Crystal & Space group & Theory & Remark & Result \\
\hline
W2MoSi6 & Fmmm & MACE-MPA-0 (machine-learned potential) & - & unit cell volume 486.9 Å³; number of atoms in the cell 36 \\
W3N2 & R-3m & MACE-MPA-0 (machine-learned potential) & doubtful: it relaxed to a cell whose proportions differ from the given one's by over 8% & unit cell volume (hexagonal axes, 15 atoms) 170.0 Å³ \\
Fe2Ni2In & R-3m & SevenNet-0 (machine-learned potential) & - & unit cell volume (hexagonal axes) 198.8 Å³; number of atoms in the cell 15 \\
tetragonal Ca1 Cu2 Ge1 Te4 & I$\bar{4}$2m & PET-OMat-S+D3(BJ) (machine-learned potential) & - & unit cell volume (16 atoms) 471.0 Å³ \\
tetragonal NiZnGe (nickel zinc germanide) & P4/nmm & MACE-MPA-0 (machine-learned potential) & - & unit cell volume 87.70 Å³; number of formula units Z 2; volume per atom 14.62 Å³ \\
La2Ni4ZnSi3 & P-4m2 & r²SCAN & - & unit cell volume (10 atoms) 162.8 Å³ \\
trigonal CaAlNpO$_{6}$ (calcium aluminum neptunium oxide) & P$\bar{3}$1c & r²SCAN & - & unit cell volume (18 atoms) 233.3 Å³ \\
cubic intermetallic PtFe & Pm$\bar{3}$m & GGA-PBE & not the ground state & unit cell volume (2 atoms) 28.56 Å³ \\